First-principles data

According to PBEsol+DMFT, ZrMoSe₃Te in P3m1 has a Sommerfeld coefficient γ of 3.828 mJ/(mol K²).

According to PBEsol+DMFT, 1T-niobium ditelluride (NbTe2) in P3̄m1 (-2.4% uniaxial deformation along [112̄0]) has a Sommerfeld coefficient γ of 5.556 mJ/(mol K²). In experiments on unstrained NbTe2 (C2/m), the Sommerfeld coefficient is 3 mJ/(mol K²).

According to PBEsol+DMFT, nickel magnesium arsenide (NiMgAs) in F4̄3m has a Sommerfeld coefficient γ of 4.644 mJ/(mol K²).

At the PBEsol+DMFT level, niobium tungsten silicide (NbWSi) in Fmmm (constrained to the HfWSi lattice) shows a Sommerfeld coefficient γ of 7.137 mJ/(mol K²).

According to PBEsol+DMFT, palladium silver copper oxide (PdAgCuO₄) in Imma (+0.5% equibiaxial strain in (001)) has a Sommerfeld coefficient γ of 19.838 mJ/(mol K²).

According to PBEsol+DMFT, the (110) surface of Mg2Rh in I4/mmm (4.5 Å film) has a Sommerfeld coefficient γ of 4.857 mJ/(mol K²).

According to PBEsol+DMFT, the (100) surface of gadolinium nickel arsenide (GdNi₄As₂) in P4₂/mnm (3.6 Å thick film) has a Sommerfeld coefficient γ of 34.006 mJ/(mol K²).

According to PBEsol+DMFT, intermetallic ZrTiPt in Imma has a Sommerfeld coefficient γ of 7.089 mJ/(mol K²).

According to PBEsol+DMFT, intermetallic HfNi₇ in P6̄m2 has a Sommerfeld coefficient γ of 65.680 mJ/(mol K²).

According to PBEsol+DMFT, CrBO₄ in I4̄ has a Sommerfeld coefficient γ of 51.348 mJ/(mol K²).

At the PBEsol+DMFT level, Co₃PdSe₄S₄ in C2/m shows a Sommerfeld coefficient γ of 13.02 mJ/(mol K²).

According to PBEsol+DMFT, scandium niobium germanide (ScNbGe) in P4/nmm has a Sommerfeld coefficient γ of 10.254 mJ/(mol K²).

According to PBEsol+DMFT, intermetallic Ti₂Ag₃ in I4/mmm has a Sommerfeld coefficient γ of 27.710 mJ/(mol K²).

According to PBEsol+DMFT, Ti₄Ru₂Fe₄Ir₂Zn₃Ga in Fmm2 has a Sommerfeld coefficient γ of 116.48 mJ/(mol K²).

According to PBEsol+DMFT, 3R-niobium diselenide (NbSe2) in R3m (-0.5% equibiaxial strain in (0001)) has a Sommerfeld coefficient γ of 7.809 mJ/(mol K²). In experiments on unstrained NbSe2 (P63/mmc), the Sommerfeld coefficient is 20.49 mJ/(mol K²).

At the PBEsol+DMFT level, NbSn₃SSe₇ in P3m1 shows a Sommerfeld coefficient γ of 9.46 mJ/(mol K²).